r2SCAN+rVV10 gives LaLuNb2O8 in I-4 a unit cell volume of 308.0 Å³, a number of formula units Z of 2 and a volume per atom of 12.84 Å³.

vdW-DF3-opt2 predicts that Al2NP in P-4m2 has a volume of the unit cell (Z = 2) of 118.8 Å³.